r²SCAN run on silver indium telluride chalcopyrite finished: unit-cell volume (16 atoms) = 541.9 Å³
PET-OMat-S (machine-learned potential) run on InAgAu4 (Cmmm) finished: volume of the conventional unit cell = 225.3 Å³, number of atoms in the cell = 12, volume per atom = 18.78 Å³
GGA-PBEsol run on fcc silver finished: cell volume (4 atoms) = 66.42 Å³
GGA-PBE run on Cs3Ag3Bi2 (P-6m2) finished: cell volume (Z = 1) = 349.7 Å³
rev-vdW-DF2 run on ZrHf2S6 (P-31m) finished: unit cell volume (9 atoms) = 198.9 Å³
PET-OMat-S (machine-learned potential) run on WSrS4 (I41/a) finished: volume of the unit cell (24 atoms) = 642.9 Å³
r²SCAN run on La3MgAlS7 (P63) finished: volume of the conventional unit cell (Z = 2) = 556.6 Å³
GGA-PBEsol run on NaMo2S4 (R-3m) finished: volume of the conventional unit cell (hexagonal axes) = 352.6 Å³, number of atoms in the cell = 21
PET-OMAD-S+D3(BJ) (machine-learned potential) run on CdBaLi2Sb2 (C2/m) finished: unit cell volume (12 atoms) = 282.7 Å³, volume per atom = 23.56 Å³
PET-OMat-S (machine-learned potential) run on A15 Cr3Ge finished: volume of the conventional unit cell = 96.16 Å³, number of formula units Z = 2, volume per atom = 12.02 Å³
GFN1-xTB (tight binding) run on Al5In2As5Sb2 (R3m) finished: unit-cell volume (hexagonal axes, Z = 3) = 1018 Å³
SevenNet-l3i5 (machine-learned potential) run on GaAg2 (P-62m) finished: unit cell volume = 157.2 Å³, number of formula units Z = 3
r²SCAN+D3(BJ) run on AgNCO (Cmcm) finished: unit-cell volume = 231.3 Å³, number of atoms in the cell = 16
r²SCAN run on Zn2Rh4FeMg (P4/mmm) finished: unit cell volume (8 atoms) = 108.6 Å³
GGA-PBE run on IrCoRuSi6 (Imm2) finished: volume of the unit cell = 257.3 Å³, number of formula units Z = 2
r²SCAN run on AlIrRuMn (F-43m) finished: unit cell volume = 214.7 Å³, number of formula units Z = 4
HSE run on AuScS2 (R-3m) finished: unit-cell volume (hexagonal axes) = 275.9 Å³, number of atoms in the cell = 12
r²SCAN run on CaLi2 (Fd-3m) finished: unit cell volume (Z = 8) = 683.5 Å³
vdW-DF-cx run on 2H-molybdenum ditelluride finished: volume of the conventional unit cell = 153.0 Å³, number of atoms in the cell = 6
SG4 run on CuIr3Sr2 (R-3m) finished: unit cell volume (hexagonal axes, Z = 3) = 330.5 Å³
PET-OMat-S (machine-learned potential) run on VNb2Ta3N6 (Pm) finished: unit cell volume = 127.9 Å³, number of atoms in the cell = 12, volume per atom = 10.66 Å³
r²SCAN run on La2Co3Al9 (C2/c) finished: unit-cell volume = 930.2 Å³, number of formula units Z = 4
r²SCAN run on ZnMg5S3Se3 (R3) finished: unit cell volume (hexagonal axes) = 859.0 Å³, number of atoms in the cell = 36, volume per atom = 23.86 Å³
r²SCAN run on Ga3LaBaO7 (Cmm2) finished: cell volume V = 722.9 Å³, number of atoms in the cell = 48
GAM run on Ni2Sc4ZnLi (P4/mmm) finished: unit cell volume = 145.4 Å³, number of atoms in the cell = 8
r²SCAN run on fcc Ca (Fm-3m) finished: volume of the conventional unit cell = 172.6 Å³, number of atoms in the cell = 4
PET-MAD-S 1.6 (machine-learned potential) run on Hg3Cd3Se2S4 (Cm) finished: unit cell volume = 645.9 Å³, number of formula units Z = 2
GGA-PBE run on LiNiAl2 (Fm-3m) finished: unit-cell volume = 205.0 Å³, number of atoms in the cell = 16, volume per atom = 12.81 Å³
GGA-PBE run on In3Al3P3Sb2As (Pmm2) finished: volume of the unit cell (12 atoms) = 320.7 Å³
r²SCAN run on Fe8ZrSc3 (R3m) finished: conventional cell volume (hexagonal axes, Z = 3) = 526.7 Å³
r²SCAN+rVV10 run on Mn3Br8 (C2/m) finished: volume of the conventional unit cell = 594.4 Å³, number of formula units Z = 2, volume per atom = 27.02 Å³
GGA-PBE run on Ni3Pt3FePd (P-4m2) finished: unit cell volume = 107.9 Å³, number of atoms in the cell = 8, volume per atom = 13.49 Å³